First-principles data

Calculations on RaLa2Cr2TiO9 [Cmmm] with r2SCAN+U yield a Ti quadrupolar coupling constant CQ (absolute value) of 9.45 MHz and a highest-frequency Ti NQR line of 1.93 MHz.

With DFT-r2SCAN, we obtain for SrNb2F11 [Ibam] a Nb quadrupolar coupling constant CQ (absolute value) of 66.1 MHz and a highest-frequency Nb NQR line of 10.2 MHz.

With DFT-r2SCAN, we obtain for SrGaOsO6 [P312] a Ga quadrupolar coupling constant CQ (absolute value) of 2.81 MHz, a highest-frequency Ga NQR line of 1.48 MHz, a principal component of the electric field gradient at the oxygen site of 5.33 ×10²¹ V/m², an O quadrupolar asymmetry parameter ηQ of 0.60, an O quadrupolar coupling constant CQ (absolute value) of 3.30 MHz and a highest-frequency O NQR line of 0.932 MHz.

Calculations on MgCu9Sb2 [R-3m] with DFT-r2SCAN yield a Sb quadrupolar coupling constant CQ (absolute value) of 47.7 MHz and a highest-frequency Sb NQR line of 14.3 MHz.

Calculations on RbLaMgCl6 [P-31c] with r2SCAN+rVV10 yield a La quadrupolar coupling constant CQ (absolute value) of 27.6 MHz, a highest-frequency La NQR line of 5.92 MHz, a principal component of the electric field gradient at the magnesium site of -0.146 ×10²¹ V/m², a Mg quadrupolar asymmetry parameter ηQ of 0.00, a Mg quadrupolar coupling constant CQ (absolute value) of 0.702 MHz and a highest-frequency Mg NQR line of 0.211 MHz.

With r2SCAN+rVV10, we obtain for Cs2TiSeS2 [Cmcm] a Ti quadrupolar coupling constant CQ (absolute value) of 14.7 MHz, a highest-frequency Ti NQR line of 3.06 MHz, a principal component of the electric field gradient at the selenium site of -0.73 ×10²¹ V/m², a Se quadrupolar asymmetry parameter ηQ of 0.19, a principal component of the electric field gradient at the sulfur site of -1.85 ×10²¹ V/m² and a S quadrupolar asymmetry parameter ηQ of 0.91.

Calculations on Zr5TiGa3 [P6_3/mcm] with DFT-r2SCAN yield a Ga quadrupolar coupling constant CQ (absolute value) of 13.1 MHz and a highest-frequency Ga NQR line of 6.53 MHz.

With DFT-r2SCAN, we obtain for K2(OH)Cl [P2_1/m] a H quadrupolar coupling constant CQ (absolute value) of 0.319 MHz, a highest-frequency H NQR line of 0.239 MHz, a principal component of the electric field gradient at the chlorine site of -0.63 ×10²¹ V/m², a Cl quadrupolar asymmetry parameter ηQ of 0.18, a Cl quadrupolar coupling constant CQ (absolute value) of 1.24 MHz and a highest-frequency Cl NQR line of 0.622 MHz.